First-principles data

rhombohedral Y2Ni7 by DFT (r2SCAN) → yttrium 4d occupation number per atom 2.3, Y 4d-band center vs. EF (occupied states) -2.71 eV, nickel 3d occupation number per atom 8.8, Ni 3d-band center vs. EF (occupied states) -1.97 eV
Ag6ZnGa5 [C2/m] by DFT (r2SCAN) → gallium 4p occupation number per atom 2.3, Ga 4p-band center vs. EF (occupied states) -3.89 eV
K4NiO4 [No. 12], (010)-layered antiferromagnetic order by DFT-PBEsol → cell volume per atom 17.2 Å^3/atom
Pt2GaSn [No. 62] by DFT (r2SCAN) → ε″ (interband, 0.5 eV) 70, ε″ (interband, 0.75 eV) 36, ε″ (interband, 1 eV) 23, ε″ (interband, 1.25 eV) 21, ε″ (interband, 1.5 eV) 17, ε″ (interband, 2 eV) 13
AuScS2 [No. 160] by DFT (r2SCAN) → largest purely electronic Pockels coefficient rel 1.42 pm/V
LuPt2Cu3 [No. 160] by DFT (r2SCAN) → density of states at the Fermi level with spin-orbit coupling 0.34 per eV per atom, cohesive energy including spin-orbit coupling 4.93 eV per atom
VNi3(112) [I4/mmm] on a KN3(101) [I4/mcm] substrate by r2SCAN+rVV10 → shortest distance across the interface 1.76 angstrom, interface dipole barrier 1.16 eV
Sr2Ag3Ga4Al [No. 115] by DFT (r2SCAN) → shear modulus of elasticity 27.0 GPa, Young's modulus of elasticity 70.8 GPa, Poisson's ratio σ 0.31, crystal density 6.20 g cm⁻³, bulk modulus (K) 62.4 GPa, universal elastic anisotropy index 0.34
Li2HfF6 [P-31m], Mg on Li's site by hybrid DFT (HSE06) (remark: further charges may be stable) → charge-state transition level (0/+1) referenced to the VBM 9.29 eV, donor ionization energy (0/+1) 0.61 eV
InCoCu2Sn8 [I4/mmm] by DFT (r2SCAN) (remark: without LO-TO splitting) → top zone-centre optical mode 162 cm^-1
Rh2VAl [No. 139] by DFT (r2SCAN) → cell volume per atom 13.6 Å^3/atom
ZrSiC2 [Pmn21] by optB88-vdW → density of states N(E) averaged over approximately EF ± 0.2 eV 0.190 states/eV per atom
BaCu2Si [No. 59], cell parameters taken from BaNi2Si by DFT-PBEsol → room-temperature resistivity 37.1 uOhm cm
orthorhombic SiSe2 [Ibam], N on Se's site by hybrid DFT (HSE06) (remark: further charges may be stable) → zero-phonon transition energy for electron capture by the q = 0 defect 1.99 eV, dFC (electron capture, initial charge state 0) 0.88 eV, mean phonon energy of the q → q − 1 electron-capture transition with q = 0 50 meV, classical activation energy for non-radiative electron capture by a centre of charge 0 0.35 eV, luminescence band maximum for radiative capture of an electron by the defect with charge 0 1.11 eV, free-to-bound emission linewidth at room temperature (electron capture in charge state 0) 0.57 eV
Rb3NaCr2Br9 [P-3m1] by r2SCAN+U+rVV10 → energy above the convex hull 36 meV/atom, crystal density 4.09 g cm⁻³
YCrTeO6 [No. 149] by a learned potential, harmonic, on a structure that the potential relaxed and DFT didn't → frequency of the softest zone-centre optic mode with a machine-learning interatomic potential (negative when imaginary) 174 cm^-1, ω_max(Γ) (MLIP, no LO-TO splitting) 740 cm^-1, lowest cell-doubling zone-boundary phonon frequency (MLIP, imaginary modes shown as negative) 72 cm^-1, largest imaginary phonon frequency from a machine-learning potential (given as negative, 0 if none) 0 cm^-1, MLIP maximum phonon frequency 774 cm^-1, first moment of the normalised phonon DOS from a machine-learned potential 412 cm^-1